Simulation summary

We ran r²SCAN with HSE06 band edges on interstitial H in Bi5O7(NO3) in P21/c and found that its number of singly occupied orbitals in the +1 charge state is 0.00, its number of singly occupied orbitals in the 0 charge state is 1 and its number of singly occupied orbitals in the -1 charge state is 0.00.